DFT results

Q: What does HSE06 give for a vacancy on the S sublattice in CuGaTeS (space group Cc) (remark: further charges may be stable)?
A: The E(0/2+) - E_VBM is 0.13 eV, the E_CBM - E(0/2+) is 1.49 eV, the E(2-/0) - E_VBM is 1.08 eV and the E_CBM - E(2-/0) is 0.55 eV.

Task: estimate the r2SCAN with HSE06 band edges result for a vacancy on the Te sublattice in In6TeO12 (space group R-3) (defect formation energy minimized over growth conditions) (remark: further charges may be stable).
Answer: formation energy at the VBM for charge state +4 2.47 eV, formation energy at the VBM for charge state +3 3.52 eV, formation energy at the VBM for charge state +2 5.62 eV, formation energy at the VBM for charge state +1 7.42 eV, formation energy at the VBM for charge state 0 9.08 eV and formation energy at the VBM for charge state -1 10.93 eV

Q: What does rev-vdW-DF2 give for HfTiBr6 (space group P-31m) (remark: doubtful: the k-mesh, or the interpolation on it, may be too coarse)?
A: The total magnetic moment per atom is 0.07 μ_B/atom.

Q: What does r2SCAN+SOC give for ZrAgGa2 (space group P4/mmm)?
A: The mean density of states in a window of roughly ±0.2 eV centred on EF is 0.332 states/eV per atom and the Fermi-surface average of vF is 6.773 10⁵ m/s.